DFT results

With r²SCAN, we obtain for Ti₄Co₄Si₇ (space group I4/mmm) an elastic constant C11 of 379 GPa, an elastic constant C12 of 128 GPa, an elastic constant C13 of 92.7 GPa, an elastic constant C33 of 405 GPa, an elastic constant C44 of 124 GPa and an elastic constant C66 of 133 GPa.